Simulation summary

Crystal & Symmetry & Theory & Remark & Result \\
\hline
ordered Mg₀.₂₅Zn₀.₇₅SiAs₂ & P1 & r²SCAN & - & unit-cell volume 351.9 Å³; number of atoms in the cell 16 \\
NaLiSeO4 & I-4 & DFT-LDA & doubtful: it relaxed to a cell whose proportions differ from the given one's by over 8% & unit-cell volume 196.4 Å³; number of atoms in the cell 14 \\
Al₄CuIr₂Pt & P4mm & r²SCAN & - & unit-cell volume (8 atoms) 108.2 Å³ \\
Ga₂Al₂P₃As & Amm2 & GGA-PBE & - & unit-cell volume 348.0 Å³; number of formula units Z 2 \\
NaLiTe & P4/nmm & r2SCAN+rVV10 & - & unit-cell volume (Z = 2) 147.5 Å³ \\
CaZnC₂O₆ & P4̄ & PBE0 & - & unit-cell volume 164.7 Å³; number of atoms in the cell 10 \\
W₂ScLaN₆ & C2/c & HSE & - & unit-cell volume (Z = 4) 574.4 Å³ \\
ScGe₂SbSe₅ & P3m1 & r2SCAN+rVV10 & - & unit-cell volume (Z = 1) 224.6 Å³ \\